At the r2SCAN+rVV10 level, monoclinic NaPb2PuCl8 (P2/m) shows an energy above hull of 68 meV/atom, a cohesive energy of 3.65 eV/atom, a density of 4.47 g/cm³ and a formation energy with spin-orbit coupling of -1.798 eV/atom.
At the r2SCAN+rVV10 level, Rb4Pm3HoS8 (R-3m) shows an energy above hull of 4 meV/atom and a density of 4.43 g/cm³.
At the r2SCAN+rVV10 level, monoclinic RbCu2Sc3Te6 (C2/m) shows an energy above hull of 0.0 meV/atom, a cohesive energy of 4.19 eV/atom, a density of 5.38 g/cm³ and a formation energy with spin-orbit coupling of -1.118 eV/atom.
According to r2SCAN+U, triclinic K2Pu3O8(SeO3)2 (P-1) has an energy above hull of 42 meV/atom and a density of 5.60 g/cm³.
According to r2SCAN+rVV10, trigonal CsNaThBr6 (P-31c) has an energy above hull of 52 meV/atom, a cohesive energy of 3.85 eV/atom, a density of 3.87 g/cm³ and a formation energy with spin-orbit coupling of -1.939 eV/atom.
According to r2SCAN+U, monoclinic Cu3Mn(PO4)4 (Pm) has an energy above hull of 112 meV/atom and a density of 4.04 g/cm³.
At the r²SCAN level, triclinic V2O5 (vanadium pentoxide) (P-1) shows an energy above hull of 100 meV/atom, a cohesive energy of 5.74 eV/atom and a density of 3.17 g/cm³. In experiments on V2O5 (orthorhombic, Pmmn), the cohesive energy is 3802 kJ/mol, or 5.629 eV per atom (atomization energy at 0 K) and the density is 3.36 g/cm³.
At the r²SCAN level, Na3Th2PuN6 (C2/m) shows an energy above hull of 59 meV/atom, a cohesive energy of 4.95 eV/atom, a density of 7.49 g/cm³ and a formation energy with spin-orbit coupling of -1.077 eV/atom.
At the r2SCAN+rVV10 level, triclinic FePS3 (iron phosphorus trisulfide) (P-1) shows an energy above hull of 9 meV/atom, a cohesive energy of 3.96 eV/atom and a density of 3.16 g/cm³. Experiment gives FePS3 (C2/m) a density of 3.1 g/cm³ (X-ray density, X-ray diffraction).
At the r2SCAN+rVV10 level, rhombohedral K2Np3SnS8 (R3m) shows an energy above hull of 134 meV/atom, a cohesive energy of 4.71 eV/atom, a density of 4.51 g/cm³ and a formation energy with spin-orbit coupling of -1.520 eV/atom.
At the r2SCAN+rVV10 level, monoclinic MoO(P2O7) (C2/m) shows an energy above hull of 0.0 meV/atom, a cohesive energy of 5.47 eV/atom and a density of 3.60 g/cm³.
At the r²SCAN level, double perovskite Sr2ScReO6 shows an energy above hull of 0.0 meV/atom, a cohesive energy of 6.17 eV/atom, a density of 6.51 g/cm³ and a formation energy with spin-orbit coupling of -2.944 eV/atom.